First-principles data

compound  space group  case  functional  result
D019 Fe₃Ge  -  -  r2SCAN+DMFT at 600 K with a fixed double counting  DMFT magnetic-ion character of the band-edge states (lesser of the two edge values, 0 if there is no gap or a broad band defines it) 0.00 %; mean long-time local moment on iron in dynamical mean-field theory 1.49 Bohr magnetons
ZrVO₄  P2/c  j: 1.2, double counting: following, bands: pbesol, kelvin: 600  PBEsol+DMFT at 600 K with J = 1.2 eV  DMFT magnetic-ion character of the band-edge states (lesser of the two edge values, 0 if there is no gap or a broad band defines it) 0.00 %
MnFe₂Co₃  P4/mmm  -  r2SCAN+DMFT at 600 K with a fixed double counting  DMFT magnetic-ion character of the band-edge states (lesser of the two edge values, 0 if there is no gap or a broad band defines it) 0.00 %
HfRh₂Sn₂  Pmmn  -  r2SCAN+DMFT at 600 K with a fixed double counting  DMFT magnetic-ion character of the band-edge states (lesser of the two edge values, 0 if there is no gap or a broad band defines it) 0.00 %
Ta₂MnCo₃  P6₃/mmc  double counting: fixed, bands: pbesol, kelvin: 600  PBEsol+DMFT at 600 K with a fixed double counting  DMFT magnetic-ion character of the band-edge states (lesser of the two edge values, 0 if there is no gap or a broad band defines it) 0.00 %
W7Mo8Co  Pm-3m  -  PBEsol+DMFT at 600 K with a fixed double counting  DMFT magnetic-ion character of the band-edge states (lesser of the two edge values, 0 if there is no gap or a broad band defines it) 0.00 %
Nb₃Fe₃H  Fd-3m  double counting: fixed, bands: pbesol, kelvin: 600  PBEsol+DMFT at 600 K with a fixed double counting  DMFT magnetic-ion character of the band-edge states (lesser of the two edge values, 0 if there is no gap or a broad band defines it) 0.00 %
Ti₂Fe₂GaC₃  P6₃/mmc  double counting: fixed, bands: pbesol, kelvin: 600  PBEsol+DMFT at 600 K with a fixed double counting  DMFT magnetic-ion character of the band-edge states (lesser of the two edge values, 0 if there is no gap or a broad band defines it) 0.00 %